First-principles data

Q: What does vdW-DF-cx give for monoclinic Co₅Pd₃ (C2/m) (remark: another spin order may be lower)?
A: The total magnetic moment per formula unit is 9.67 μB.

Task: estimate the PBEsol result for CoNi3 (Imm2).
Answer: total magnetic moment per formula unit 3.65 μB

Q: What does r²SCAN give for tetragonal Y₂MgSn₂ (P4/mbm)?
A: The total magnetic moment per formula unit is 0.00 μB.

Task: estimate the r²SCAN result for n = 2 Ruddlesden–Popper Sr₃Ti₂O₇.
Answer: total magnetic moment per formula unit 0.00 μB

Q: What does r²SCAN give for monoclinic Ru₃Ga (C2/m)?
A: The total magnetic moment per formula unit is 0.00 μB.

Q: What does PBE give for CaZrN2 (I41/amd)?
A: The total magnetic moment per formula unit is 0.00 μB.

Q: What does LAK give for VF3Cl (Pm-3m) (remark: doubtful: the run may have ended in a false, metastable or unconverged electronic or spin state; another spin order may be lower)?
A: The total magnetic moment per formula unit is 1.86 μB.

Q: What does r²SCAN give for HfGa2Al (P4/mmm)?
A: The total magnetic moment per formula unit is 0.00 μB.

Q: What does r2SCAN+U give for monoclinic K₄V₇SbO₂₀ (Pc) (remark: the magnetic order is undecided)?
A: The total magnetic moment per formula unit is 4.00 μB.

Task: estimate the PBE result for tetragonal MnFePtNi (P4mm) (remark: another spin order may be lower).
Answer: total magnetic moment per formula unit 7.51 μB

Q: What does r²SCAN give for orthorhombic SrY₈ (Fmmm)?
A: The total magnetic moment per formula unit is 0.93 μB.

Task: estimate the r²SCAN result for HfNb4N (P4/nmm).
Answer: total magnetic moment per formula unit 0.00 μB

Task: estimate the r²SCAN result for hexagonal Al₄Mo₅ReN₁₂ (P-62m).
Answer: total magnetic moment per formula unit 0.00 μB

Task: estimate the r²SCAN result for monoclinic Ca₂WTeO₈ (P2/c).
Answer: total magnetic moment per formula unit 0.00 μB

Task: estimate the PBEsol result for tetragonal Sr₂TiRuO₆ (I4/m).
Answer: total magnetic moment per formula unit 1.96 μB

Q: What does r²SCAN give for Na9CaZr24N36 (P2/m)?
A: The total magnetic moment per formula unit is 0.00 μB.

Task: estimate the r²SCAN result for orthorhombic Mn₃SeS₂ (Cmcm).
Answer: total magnetic moment per formula unit 0.00 μB

Task: estimate the r2SCAN+U result for orthorhombic MgV₃Si₂O₈ (Cmcm).
Answer: total magnetic moment per formula unit 0.00 μB

Q: What does PBEsol give for Fe5Ni6Al (Immm) (remark: another spin order may be lower)?
A: The total magnetic moment per formula unit is 15.46 μB.

Q: What does r²SCAN give for orthorhombic CaAuAl (Pnma)?
A: The total magnetic moment per formula unit is 0.00 μB.

Q: What does r2SCAN+rVV10 give for chalcopyrite BeSnAs2 (I-42d)?
A: The total magnetic moment per formula unit is 0.00 μB.

Task: estimate the r²SCAN result for tetragonal Ti₂In₃ (P4/m).
Answer: total magnetic moment per formula unit 0.00 μB

Task: estimate the r2SCAN+rVV10 result for hexagonal Cs₂Te₂ (P6₃/mmc).
Answer: total magnetic moment per formula unit 0.00 μB

Q: What does PBEsol give for Co2NF (R3m) (remark: another spin order may be lower)?
A: The total magnetic moment per formula unit is 1.90 μB.

Task: estimate the PBE result for Fe2Ir3B (P4332) (remark: another spin order may be lower).
Answer: total magnetic moment per formula unit 6.89 μB

Task: estimate the B3LYP result for Ba15LaAcSn15O48 (R3).
Answer: total magnetic moment per formula unit 0.00 μB

Task: estimate the r²SCAN result for orthorhombic Hf₄Pd₃Se (Amm2).
Answer: total magnetic moment per formula unit 0.00 μB

Task: estimate the r2SCAN+rVV10 result for rhombohedral ZrTiN₂ (R-3m).
Answer: total magnetic moment per formula unit 0.00 μB

Task: estimate the r2SCAN+U+rVV10 result for orthorhombic Tb₂MnSbO₇ (Imma) (remark: 4f moments left out).
Answer: total magnetic moment per formula unit 0.00 μB

Task: estimate the r2SCAN+U result for MgVP2O7 (P-1).
Answer: total magnetic moment per formula unit 3.00 μB

Task: estimate the r²SCAN result for monoclinic Cu₃Al₂NiO₆ (C2/m) (remark: another spin order may be lower).
Answer: total magnetic moment per formula unit 1.00 μB

Q: What does r2SCAN+U give for cubic Ac₂CoMnO₆ (Fm-3m)?
A: The total magnetic moment per formula unit is 6.0 μB.